DFT results

1. CaTiPt2Ge (space group I-4m2): DFT (PBEsol) lowest zone-center optical phonon frequency (negative if imaginary) 90.30 cm^-1, ab-plane electron-phonon resistivity at 300 K 42.40 uOhm cm, phonon contribution to the c-axis resistivity at 300 K 49.32 uOhm cm, electron-phonon interaction constant lambda 0.431, electronic mean free path at T = 300 K 3.650 nm
2. BOF (boron fluoride oxide) (space group Pca21, orthorhombic): r2SCAN meta-GGA mass density 2.65 g/cm³, decomposition energy ΔE_d (compound minus competing phases) -16 meV/atom, atomization energy per atom 6.06 eV/atom
3. NaAlP2O7 (sodium aluminium diphosphate) (space group P21/c, monoclinic), conduction electrons: r2SCAN+SOC S at carrier concentration 1e+18 cm⁻³ and T = 600 K -495 μV/K, S at carrier concentration 1e+19 cm⁻³ and T = 600 K -299 μV/K, S at carrier concentration 1e+20 cm⁻³ and T = 600 K -124 μV/K
4. Ba2AlCrTe5 (space group Cmc21, orthorhombic): r2SCAN+rVV10 m_e* 0.87 m0
5. HfZrO4 (space group Cmmm): HSE06 hybrid DFT calculated lowest direct bandgap 5.281 eV
6. Sr4RhPt (space group C2/c), (001) surface, 8.3 Å film: WC density of states N(E) averaged over approximately E_F ± 0.2 eV 0.529 states/eV per atom
7. Na5V3Cl12 (space group P-62m, hexagonal): r2SCAN+U net magnetization 0.21 T, DOS spin polarization at E_F 100 %
8. Nb4NiB (space group P4/mcc, tetragonal): r2SCAN meta-GGA rigidity modulus 108 GPa, elastic modulus (E) 278 GPa, Poisson's ratio (μ) 0.28, mass density 8.35 g/cm³, bulk modulus of elasticity 213 GPa, universal anisotropy index A^U 0.05
9. LaZrNbN3 (space group P21/m, monoclinic): r2SCAN meta-GGA Zr quadrupolar coupling constant C_Q (absolute value) 19.6 MHz, highest pure quadrupole resonance frequency of zirconium 5.66 MHz, electric field gradient (EFG) V_zz at niobium nuclei 1.58 ×10²¹ V/m², asymmetry parameter η of the Nb EFG tensor 0.80, Nb quadrupolar coupling constant C_Q (absolute value) 12.3 MHz, highest pure quadrupole resonance frequency of niobium 1.93 MHz
10. ordered Mg0.5Hg0.5Se (space group Pmn21, orthorhombic), absolute temperature 300 K: r2SCAN+rVV10 κ_lat 0.74 W m-1 K-1, isotopically pure κ_ph 0.75 W m-1 K-1, lattice thermal conductivity of a polycrystal with 100 nm grains 0.63 W m-1 K-1, phonon thermal diffusivity D_ph 0.52 mm²/s, constant-volume volumetric heat capacity ρc_v 1.43 MJ/(m³ K), anharmonic phonon linewidth as a percentage of phonon frequency (weighted by heat capacity) 6.2
11. In2SiSe3 (space group P-1, triclinic): r2SCAN+rVV10 electric field gradient (EFG) V_zz at silicon nuclei -1.76 ×10²¹ V/m², asymmetry parameter η of the Si EFG tensor 0.89
12. Ag3Cu (space group P-6m2, hexagonal), (11-20) facet, 4.2 Å thick layer: HSE06 hybrid DFT density of states N(E) averaged over approximately E_F ± 0.2 eV 0.238 states/eV per atom
13. Li5WBr8 (space group Cmmm): r2SCAN+U mean-field ordering temperature 2.9 K, Curie-Weiss temperature θ_CW -3.1 K
14. LaPS4 (space group I41/acd, tetragonal), point defect Mg_La, on the 8a site, fractional coordinates 0, 0.25, 0.38: r2SCAN+rVV10 with HSE06 band edges FWHM at 300 K of the luminescence from electron capture by a centre of charge 0 0.43 eV
15. BaLaBiO4 (space group Imma, orthorhombic): r2SCAN meta-GGA electron effective mass for density of states calculations 1.7 m0, conduction band effective density of states N_c at 300 K 5.4e+19 cm^-3, splitting between the lowest and second-lowest conduction bands 0.98 eV, valence-band hole effective mass 1.3 m0, valence-band density-of-states effective mass 2.4 m0, valence-band effective DOS at 300 K 9.2e+19 cm^-3
16. MgZn14Ga (space group Amm2, orthorhombic): r2SCAN meta-GGA worst-axis ρ_0λ 13.9 ×10⁻¹⁶ Ω m²
17. Sc5Co4Ag (space group P4/mmm, tetragonal): r2SCAN, at 300 K with vibrations mean atomic volume at T = 300 K (r²SCAN, lattice vibrations included) 16.62 A^3/atom
18. LiAlSi2O6 (space group C2/c, monoclinic): HSE06, of the electrons alone, at long wavelengths birefringence magnitude 0.016, optical index n 1.647 [experimental value: size of the birefringence 0.015 (spodumene, hiddenite gem variety), refractive index 1.66 (spodumene, at 589 nm, single representative index of anisotropic mineral)]
19. amorphous Si37As6Te57: r2SCAN with HSE06's shift (remark: a learned potential made the glass) refractive index n at λ = 1550 nm 3.072
20. C14H12N2O5S (space group P21, monoclinic): r2SCAN+rVV10 m_e* 4.80 m0
21. Ti3Sn2O10 (space group Cmm2, orthorhombic), mobile holes (h⁺): r2SCAN+SOC maximum power factor per unit relaxation time (PF/τ) at 300 K 4.6 ×10¹⁰ W/(m K² s), maximum power factor per unit relaxation time (PF/τ) at 600 K 12 ×10¹⁰ W/(m K² s), maximum power factor per unit relaxation time (PF/τ) at 900 K 18 ×10¹⁰ W/(m K² s)
22. Fe2AuAl (space group I4/mmm, tetragonal): r2SCAN meta-GGA bulk modulus K 154 GPa
23. chalcopyrite GaAs0.5P0.5 (space group I-42d, tetragonal), point defect As_i, at the chemical potential limit most favorable to the defect: r2SCAN with HSE06 band edges formation energy E_f of the defect with charge +1 for a Fermi level at the top of the valence band 3.02 eV, formation energy E_f of the defect with charge 0 for a Fermi level at the top of the valence band 3.98 eV, formation energy E_f of the defect with charge -1 for a Fermi level at the top of the valence band 4.96 eV, formation energy E_f of the defect with charge -2 for a Fermi level at the top of the valence band 7.95 eV
24. Sr2WN3 (space group P-1): r2SCAN shifted to the HSE06 gap refractive index at 589 nm nearly normal to the ac plane 2.57, n (λ = 589 nm, E at 24° to a) 2.75, 589 nm refractive index for polarization 43° off the c-axis 2.98